First-principles data

At the r2SCAN meta-GGA level, CeOS [P4/nmm] shows a mean Bader basin volume (Ce) of 16.0 Å³, a mean Bader basin volume (O) of 10.9 Å³ and a mean Bader basin volume (S) of 23.2 Å³.